Computed values

r²SCAN+rVV10 gives orthorhombic ruthenium diarsenide (010) covered by monoclinic Ga4GeO8(20-1) a W_sep of 0.50 J m-2, a shortest interatomic distance across the interface of 1.92 Å and an interface dipole Δ of 0.39 eV.

r²SCAN+rVV10 gives trigonal SrZn2P2(0001) covered by indium monoselenide (0001) (P63/mmc) a W_sep of 0.468 J m-2, a shortest interatomic distance across the interface of 2.72 Å and an interface dipole Δ of -0.567 eV.

r²SCAN+rVV10 predicts that cubic gallium arsenide (100) covered by orthorhombic distrontium silicide (001) has a W_sep of 1.34 J m-2, a shortest interatomic distance across the interface of 2.31 Å and an interface dipole Δ of -1.99 eV.

r²SCAN+rVV10 predicts that Fm-3m TbAs(100) on Pnnm CuSe2(101) has a W_sep of 0.740 J m-2, a shortest interatomic distance across the interface of 2.40 Å and a Φ(TbAs) − Φ(CuSe2) of -1.22 eV.

r²SCAN+rVV10 gives hexagonal sodium phosphide (10-11) covered by cubic calcium sulfide (100) a W_sep of 0.534 J m-2, a shortest interatomic distance across the interface of 2.67 Å and an interface dipole Δ of 0.905 eV.

r²SCAN+rVV10 predicts that palladium(111) in contact with Ta-ended tungsten carbide-type tantalum nitride (0001) (remark: this method failed its lab check) has a W_sep of 5.76 J m-2, a Wad (capped at 2γ_metal) of 3.78 J m-2 and a Young contact angle θY of 0 °.

r²SCAN+rVV10 predicts that Cmcm BaZnOS(011) on R3m InSe(0001) has a W_sep of 0.325 J m-2, a shortest interatomic distance across the interface of 3.47 Å and an interface dipole Δ of -0.183 eV.

r²SCAN+rVV10 predicts that orthorhombic Fe3Al2Si4(010) covered by hexagonal SrAg5(11-21) has a W_sep of 2.10 J m-2, a shortest interatomic distance across the interface of 2.52 Å and a Φ(SrAg5) − Φ(Fe3Al2Si4) of -0.348 eV.